Computed values

MnCo$_{2}$Ni$_{5}$ (space group Cmmm)
functional: WC
remark: another spin order may be lower
net moment: 9.00 μB per formula unit

Cu$_{7}$Ag$_{2}$ (space group I4/mmm)
functional: LDA
net moment: 0.00 μB per formula unit